Computed values

Crystal; Symmetry; System; Functional; Remark; Result; experiment
CeOs4P12; Im-3; at 600 K; DFT-r2SCAN; -; "frequency below which heat is carried (50%) 56 cm-1; frequency below which heat is carried (90%) 151 cm-1"; -
MgAu4Zn2Ga; R-3m; -; DFT-r2SCAN; -; "absorption of a small sphere in water (400 to 700 nm) 9.4 μm²/μm³; absorption of a small sphere in water (700 to 1350 nm) 2.5 μm²/μm³"; -
monoclinic Bi₄ZnO₉; P2/c, no. 13; -; DFT-r2SCAN; -; "gap slope with pressure 28.0 meV/GPa; calculated gap slope with log volume -2.35 eV; calculated least direct gap slope with log volume -2.41 eV; hydrostatic bulk modulus 84.1 GPa"; -
orthorhombic Pt₂Ge₃; Pnma, no. 62; n-type conduction; r²SCAN + spin-orbit coupling; The undoped crystal's own electrons and holes change the coefficient by 10 μV/K or more up to 10²¹ per cm³ at 300 K, up to 10²¹ at 600 K and up to 10²¹ at 900 K, and the second set's often at heavier doping and lower temperature too. Those values hang on the overlap, and on giving electrons and holes the same relaxation time; "Seebeck coefficient at 900 K (doping 1e+18 per cm³) -5 μV/K; Seebeck coefficient at 900 K (doping 1e+19 per cm³) -5 μV/K; Seebeck coefficient at 900 K (doping 1e+20 per cm³) -5 μV/K; Seebeck coefficient at 900 K (doping 1e+21 per cm³) -4 μV/K"; -
monoclinic FeSnWO₆; C2/c, no. 15; 119Sn Mössbauer spectrum; DFT-r2SCAN; -; "isomer shift against CaSnO3 or SnO2 (Sn) 0.06 mm/s; quadrupole splitting (Sn) -0.13 mm/s; field gradient Vzz (Sn) 1.54 ×10²¹ V/m²; field gradient's asymmetry (Sn) 0.50"; -
tetragonal HfPd₉In₂; P4/mmm, no. 123; -; DFT-r2SCAN; -; "electrons per atom (filled shells, In 5p) 1.9; band centre from the Fermi level (filled shells, In 5p) -3.61 eV"; -
C8H6O6Pb; P-1; -; r²SCAN+rVV10; -; "rms displacement at 298 K (Pb, a) 0.145 Å; rms displacement at 298 K (Pb, b) 0.103 Å; rms displacement at 298 K (Pb, c) 0.104 Å; rms displacement at 298 K (H, a) 0.212 Å; rms displacement at 298 K (H, b) 0.154 Å; rms displacement at 298 K (H, c) 0.154 Å"; -
hexagonal AgF; P6₃/mcm, no. 193; -; DFT-r2SCAN; -; "energy above hull 61 meV/atom; cohesive energy 2.97 eV/atom; density 6.63 g/cm³"; "AgF (Fm-3m): density 7.076 g/cm³ (293 K); AgF (NaCl type, Fm-3m): cohesive energy 135.5 kcal/mol"
tetragonal BaZrN₂; P4/nmm, no. 129; 600 K; DFT-r2SCAN; -; "frequency below which heat is carried (50%) 97 cm-1; frequency below which heat is carried (90%) 504 cm-1"; -
P-3m1 La2O2S(0001) on P-3m1 La2O2Se(0001), fit 3; -; -; r²SCAN+rVV10 with HSE06 band edges; -; "valence offset (film less substrate) -0.803 eV; conduction offset (film less substrate) 0.0190 eV"; -
orthorhombic InSb(P₂O₇)₂; Pna2₁, no. 33; -; DFT-r2SCAN; -; "shear modulus 50.5 GPa; Young's modulus 120 GPa; Poisson ratio 0.19; density 3.78 g/cm³; hydrostatic bulk modulus 63.3 GPa; universal anisotropy index 0.20"; -
Ca3ZnO4; Pmn21; -; DFT-r2SCAN; signs depend on the cell's orientation; "ions' part of the Pockels coefficient (r33) -2.17 pm/V; ions' part of the Pockels coefficient (r13) -0.30 pm/V; ions' part of the Pockels coefficient (r23) -0.24 pm/V; ions' part of the Pockels coefficient (r42) -0.04 pm/V; ions' part of the Pockels coefficient (r51) -0.03 pm/V"; -
monoclinic Cs₂Cu₂PaSe₄; C2/m, no. 12; -; r²SCAN+rVV10 shifted to the HSE06 gap; -; "calculated onset above band gap 0.36 eV; onset of direct absorption at 10 per μm 3.48 eV; direct absorption at 589 nm 0.67 per μm; efficiency of an ideal solar cell 0.5 μm thick by direct absorption 15.5 %"; -
C49 HfGe₂; -; 600 K; DFT-r2SCAN; "metallic, and in good metals electrons carry most of the heat; by r2SCAN, their part is 28 W/(m K) at 300 K; the lattice part leaves out scattering by electrons, so may be too high"; "lattice thermal conductivity 5.9 W/(m K); isotopically pure lattice thermal conductivity 6.1 W/(m K); lattice thermal conductivity in 100 nm grains 4.6 W/(m K); lattice thermal diffusivity 2.6 mm²/s; isochoric heat capacity 2.30 MJ/(m³ K); heat capacity weighted anharmonic linewidth percent of frequency 1.6"; -
orthorhombic Ra₄CaCu₂O₆(CO₃); Amm2, no. 38; -; DFT-r2SCAN; -; "energy above hull 0.0 meV/atom; cohesive energy 5.11 eV/atom; density 7.14 g/cm³; formation energy with spin-orbit coupling -2.231 eV/atom"; -
triclinic ZnSnF₄; P1̄, no. 2; n-type conduction; r²SCAN + spin-orbit coupling; -; "highest power factor over relaxation time (300 K) 3.7 ×10¹⁰ W/(m K² s); highest power factor over relaxation time (600 K) 13 ×10¹⁰ W/(m K² s); highest power factor over relaxation time (900 K) 26 ×10¹⁰ W/(m K² s)"; -
trigonal Hf₆ON; P3̄1c, no. 163; -; DFT-r2SCAN; -; "reflectance (450 nm) 49 %; reflectance (550 nm) 49 %; reflectance (633 nm) 47 %; reflectance (650 nm) 47 %"; -
trigonal LaInGa; P3m1, no. 156; -; DFT-r2SCAN; -; "plasma frequency 3.50 eV; rms Fermi velocity 5.09 ×10⁵ m/s; resistivity times mean free path 21.1 ×10⁻¹⁶ Ω m²; lowest plasma frequency 3.39 eV; highest plasma frequency 3.55 eV; resistivity times mean free path along best axis 20.4 ×10⁻¹⁶ Ω m²"; -
(101̄1) hexagonal Ta₃₆InSi₁₇C₁₈ surface; P6̄m2, no. 187; -; DFT-r2SCAN; -; surface energy 2.29 J/m²; -
VNi9Sb2; P4/mmm; -; DFT-r2SCAN; -; "mean Bader charge (V) 1.16 e; mean Bader charge (Ni) -0.19 e; mean Bader charge (Sb) 0.26 e"; -
(010) monoclinic CaLaO₄ surface; Cm, no. 8; slab thickness = 6.0 Å; AM05; -; density of states within about 0.2 eV of the Fermi level 1.112 states/eV per atom; -
tetragonal SrCu₂(BO₃)₂; I4/mcm, no. 140; -; r²SCAN+U; -; mean spins with what they induce (Cu) 1 μB; -
monoclinic C₁₆H₁₄N₈S₂; P2₁/c, no. 14; -; r²SCAN+rVV10; -; "hole mass (at 21° from c) 2.6 m_e; hole mass (along b) 5.2 m_e; hole mass (at 7° from [101]) 8.2 m_e"; -
rhombohedral Cs₂UHfS₆; R3̄m, no. 166; -; r²SCAN+rVV10; -; "energy above hull 12 meV/atom; cohesive energy 4.89 eV/atom; density 5.15 g/cm³; formation energy with spin-orbit coupling -1.638 eV/atom"; -